Crystal & Functional & Result \\
\hline
orthorhombic TiGe$_{2}$(010) on top of trigonal BaMg$_{2}$P$_{2}$(10$\bar{1}$1), fit 3 & r²SCAN+rVV10 & minimum distance across the interface d$_{min}$ 2.48 Å; interfacial dipole energy 1.83 eV \\
I-42d SiO2(101) on R-3m Ba3V2O8(0001) & r²SCAN+rVV10 & minimum distance across the interface d$_{min}$ 2.74 Å \\